Compound, Space group, Functional, Result
Ge3Si5, I-42m, SevenNet-l3i5 (machine-learned potential), conventional cell volume 345.1 Å³; number of atoms in the cell 16
CaAuAg, Imm2, HSE06, unit cell volume (12 atoms) 279.1 Å³
Ni2ZnNb2O8, C2/c, PBE+U, conventional cell volume (52 atoms) 592.8 Å³
Pd5Zn, C2/m, PET-OMat-S (machine-learned potential), cell volume (12 atoms) 181.0 Å³
Zn2SSe, P-4m2, CHGNet 0.3.0 (machine-learned potential), cell volume 87.15 Å³; number of atoms in the cell 4; volume per atom 21.79 Å³
WC-type NbN, -, PET-OMAD-S (machine-learned potential), unit cell volume 21.34 Å³; number of formula units Z 1; volume per atom 10.67 Å³
rock-salt GaP, -, MS2, cell volume (8 atoms) 134.5 Å³
Ga4Sb3As, P-43m, PET-OMat-S (machine-learned potential), unit cell volume 227.3 Å³; number of formula units Z 1
Ti3Sn2O10, P-42_1m, r2SCAN, unit cell volume (30 atoms) 332.4 Å³
hexagonal FeGe, P6/mmm, r2SCAN, unit cell volume 88.02 Å³; number of formula units Z 3
Mg10LiPb, P-62m, PBEsol, conventional cell volume (Z = 1) 271.7 Å³
ScFeAl, Amm2, r2SCAN, cell volume V (24 atoms) 389.0 Å³
LiFeP2O7, P2_1, r2SCAN+U, unit cell volume (22 atoms) 258.3 Å³
Sn4SO7, R3, SevenNet-0 (machine-learned potential), "unit cell volume (hexagonal axes, 36 atoms) 450.2 Å³"
CoPt2NiGe4, Pm, vdW-DF-C09, unit cell volume (8 atoms) 118.7 Å³
AgAlS2, P3m1, r2SCAN, cell volume (4 atoms) 73.44 Å³; volume per atom 18.36 Å³
CdS, P-6m2, r2SCAN+D3(BJ), cell volume (2 atoms) 40.92 Å³
Hf3GeSi4O16, P1, MACE-MPA-0 (machine-learned potential), conventional cell volume (Z = 1) 424.4 Å³
Y4P2O3, P-6m2, SevenNet-0+D3(BJ) (machine-learned potential), volume of the conventional unit cell (Z = 1) 166.1 Å³; volume per atom 18.46 Å³
Fe7Sn, I4/mmm, PET-OMat-S (machine-learned potential), volume of the unit cell (16 atoms) 202.2 Å³
Mn15SnO4F24, Cm, r2SCAN+U, unit-cell volume 1086 Å³; number of formula units Z 2; volume per atom 12.34 Å³
CsCl-type TlI, -, r2SCAN, volume of the conventional unit cell 76.37 Å³; number of atoms in the cell 2; volume per atom 38.19 Å³
RbLaS2, R-3m, PBEsol, unit cell volume (hexagonal axes) 356.8 Å³; number of atoms in the cell 12
HfVO4, Pca21, r2SCAN+U, unit-cell volume 255.4 Å³; number of atoms in the cell 24; volume per atom 10.64 Å³